Simulation summary

When intermetallic Sr3Pd8Ag (R3m) is calculated with DFT (r2SCAN), the Vzz(Ag) is -1.71 ×10²¹ V/m² and the η of the EFG at Ag is 0.00.